Simulation summary

With LDA, we obtain for the (112̄0) rhombohedral As1 Ga2 In3 P4 surface [R3m] (8.2 Å film) a surface electron affinity of 4.0 eV. Calculations on a two-dimensional (2D) nanosheet of r-BN (1 layer) with r2SCAN+rVV10 yield a surface electron affinity of 0.9 eV. Measurements on BN (cubic, F-43m) find a surface electron affinity of -0.3 eV. Calculations on the (111) surface of Cu2O [Pn-3m] (4.9 Å film) with vdW-DF-C09 yield a surface electron affinity of 4.6 eV. In experiments on Cu2O (cuprite, Pn-3m), the surface electron affinity is 3.1 eV (300 K, approximate). Calculations on the (112̄0) rhombohedral titanium bismuth aluminum oxide TiBi₂AlO₆ surface [R3̄] (11.1 Å film) with LDA yield a surface electron affinity of 4.1 eV. Calculations on the (112̄0) rhombohedral potassium zinc phosphide K₄ZnP₂ surface [R3̄m] (5.6 Å film) with HSE06@PBE yield a surface electron affinity of 1.4 eV. With HSE03, we obtain for the (100) orthorhombic As1 In3 Sb2 surface [Imm2] (9.2 Å film) a surface electron affinity of 3.8 eV. Calculations on a two-dimensional (2D) nanosheet of I-Cu₂WS₄ (1 layer) with PBE yield a surface electron affinity of 4.1 eV. Calculations on a two-dimensional (2D) nanosheet of molybdenum sulfide MoS₂ with r2SCAN yield an electron affinity of 4.4 eV.